Simulation summary

r²SCAN predicts that Eu2SiO3Cl2 (I4/m) has an average Bader volume of Eu of 19.2 Å^3, an average Bader volume of Si of 2.8 Å^3, an average Bader volume of O of 15.3 Å^3 and an average Bader volume of Cl of 29.9 Å^3.

r2SCAN+rVV10 gives C2H3N3OS (P-1) an average Bader volume of C of 5.8 Å^3, an average Bader volume of H of 3.0 Å^3, an average Bader volume of O of 17.7 Å^3, an average Bader volume of N of 14.1 Å^3 and an average Bader volume of S of 22.9 Å^3.

r2SCAN+rVV10 gives LiSbBr4 (P2/m) an average Bader volume of Li of 3.9 Å^3, an average Bader volume of Sb of 20.2 Å^3 and an average Bader volume of Br of 37.2 Å^3.

r2SCAN+U gives V3CrZn2O8 (R-3) an average Bader volume of Zn of 10.6 Å^3, an average Bader volume of Cr of 7.6 Å^3, an average Bader volume of V of 7.8 Å^3 and an average Bader volume of O of 11.9 Å^3.

r²SCAN predicts that RaY2Si3O10 (P21/m) has an average Bader volume of Ra of 28.1 Å^3, an average Bader volume of Y of 12.7 Å^3, an average Bader volume of Si of 2.8 Å^3 and an average Bader volume of O of 15.9 Å^3.

r2SCAN+rVV10 gives C16H11BrI2Te (P-1) an average Bader volume of C of 11.3 Å^3, an average Bader volume of H of 6.8 Å^3, an average Bader volume of Te of 24.1 Å^3, an average Bader volume of I of 50.0 Å^3 and an average Bader volume of Br of 33.5 Å^3.

r2SCAN+rVV10 gives C17H13N (C2/c) an average Bader volume of C of 10.8 Å^3, an average Bader volume of H of 6.4 Å^3 and an average Bader volume of N of 16.4 Å^3.

r²SCAN gives In3IrSr3Ge2 (P-62m) an average Bader volume of Sr of 19.2 Å^3, an average Bader volume of Ir of 29.7 Å^3, an average Bader volume of In of 24.7 Å^3 and an average Bader volume of Ge of 32.2 Å^3.

r²SCAN gives Rh3Ni2Cr (Cmmm) an average Bader volume of Cr of 9.7 Å^3, an average Bader volume of Ni of 10.7 Å^3 and an average Bader volume of Rh of 15.1 Å^3.

r²SCAN gives Ga2Sr3Ge2 (Immm) an average Bader volume of Sr of 21.5 Å^3, an average Bader volume of Ga of 25.6 Å^3 and an average Bader volume of Ge of 38.2 Å^3.

r²SCAN predicts that AlPd12Sb3 (P4/mmm) has an average Bader volume of Pd of 16.1 Å^3, an average Bader volume of Al of 7.9 Å^3 and an average Bader volume of Sb of 17.1 Å^3.

r²SCAN gives Cu2Si (C2/m) an average Bader volume of Cu of 11.5 Å^3 and an average Bader volume of Si of 13.6 Å^3.

r2SCAN+rVV10 predicts that α-MnTe has an average Bader volume of Mn of 13.5 Å^3 and an average Bader volume of Te of 34.6 Å^3.

r²SCAN gives ZnTi3N (Pm-3m) an average Bader volume of Ti of 11.4 Å^3, an average Bader volume of Zn of 22.6 Å^3 and an average Bader volume of N of 11.6 Å^3.

r2SCAN+U predicts that CrTa2O6 (P-1) has an average Bader volume of Cr of 9.4 Å^3, an average Bader volume of Ta of 9.1 Å^3 and an average Bader volume of O of 12.8 Å^3.

r²SCAN gives SnNi12Hf3 (P4/mmm) an average Bader volume of Hf of 11.9 Å^3, an average Bader volume of Ni of 12.5 Å^3 and an average Bader volume of Sn of 14.9 Å^3.